Crystal & Symmetry & Theory & Result \\
\hline
CaLa$_2$YRh & P4/mmm & r2SCAN & interband ε2 (3 eV) 8.3; interband ε2 (5 eV) 3.4 \\
Co$_2$CuGe & I4/mmm & r2SCAN & interband ε2 (0.5 eV) 60; interband ε2 (0.75 eV) 42; interband ε2 (1 eV) 33; interband ε2 (1.25 eV) 35; interband ε2 (1.5 eV) 26; interband ε2 (2 eV) 19 \\
CoZn & Pmma & r2SCAN & interband ε2 (3 eV) 13; interband ε2 (5 eV) 9.8 \\
Mg2HfIn & P4/mmm & r2SCAN & interband ε2 (0.5 eV) 28; interband ε2 (0.75 eV) 23; interband ε2 (1 eV) 25; interband ε2 (1.25 eV) 27; interband ε2 (1.5 eV) 25; interband ε2 (2 eV) 19 \\
NiAgSn$_2$ & P-3m1 & r2SCAN & interband ε2 (3 eV) 13; interband ε2 (5 eV) 5.1 \\
ScZrRu & Ima2 & r2SCAN & interband ε2 (0.5 eV) 79; interband ε2 (0.75 eV) 45; interband ε2 (1 eV) 40; interband ε2 (1.25 eV) 35; interband ε2 (1.5 eV) 28; interband ε2 (2 eV) 19 \\
Ba3Rh8B6 & Fmmm & r2SCAN & interband ε2 (3 eV) 12; interband ε2 (5 eV) 7.7 \\
YRuGa$_4$ & Pmma & r2SCAN & interband ε2 (3 eV) 17; interband ε2 (5 eV) 12 \\
Y$_3$MgPd$_{12}$ & P4/mmm & r2SCAN & interband ε2 (3 eV) 19; interband ε2 (5 eV) 8.5 \\
ScAu$_6$Zn$_5$ & Cmmm & r2SCAN & interband ε2 (3 eV) 7.8; interband ε2 (5 eV) 4.8 \\
Lu5Pt3 & P63/mcm & r2SCAN & interband ε2 (3 eV) 8.2; interband ε2 (5 eV) 7.6 \\
Ca$_3$Pd$_3$Ga$_8$ & Immm & r2SCAN & interband ε2 (3 eV) 16; interband ε2 (5 eV) 5.7 \\
Co$_2$FeAl & Fm-3m & r2SCAN & interband ε2 (3 eV) 17; interband ε2 (5 eV) 5.9 \\
Mg$_5$CuAg$_2$ & Pbam & r2SCAN & interband ε2 (0.5 eV) 76; interband ε2 (0.75 eV) 48; interband ε2 (1 eV) 46; interband ε2 (1.25 eV) 37; interband ε2 (1.5 eV) 31; interband ε2 (2 eV) 13 \\
CeCu2Zn3 & P6/mmm & r2SCAN & interband ε2 (3 eV) 7.5; interband ε2 (5 eV) 8.7 \\
Pd$_5$Si$_3$ & C2/c & r2SCAN & interband ε2 (0.5 eV) 73; interband ε2 (0.75 eV) 44; interband ε2 (1 eV) 32; interband ε2 (1.25 eV) 26; interband ε2 (1.5 eV) 22; interband ε2 (2 eV) 18 \\